Computed values

| Crystal | Symmetry | Method | Remark | Result |
|---|---|---|---|---|
| tetragonal AlHg2AgSe4 | I-42m | DFT (r2SCAN) | - | net moment 0.00 μB/formula unit |
| tetragonal Al3Y5C4 | P4/mbm | DFT (r2SCAN) | - | total spin moment per formula unit 0.00 μB |
| CaRu2Ge2 | Fddd | DFT (r2SCAN) | - | net moment per formula unit 0.00 μB |
| gamma-tellurium(IV) oxide | - | hybrid DFT (HSE06) | - | total magnetic moment 0.00 μB/formula unit |
| RaPd6Ga4 | P-6m2 | DFT (r2SCAN) | - | net magnetic moment 0.00 μB per formula unit |
| cubic Fe2Ca2O7 | Fd-3m | r²SCAN+U | - | net moment 6.00 μB/formula unit |
| orthorhombic Cu4Ca3 | Immm | DFT (r2SCAN) | - | magnetic moment per formula unit 0.00 μB |
| orthorhombic Ni2Pt3Co3 | Immm | hybrid DFT (HSE06) | doubtful: the cells may be in different spin or electronic states, so their differences needn't come from the stated change | magnetic moment 8.95 μB per formula unit |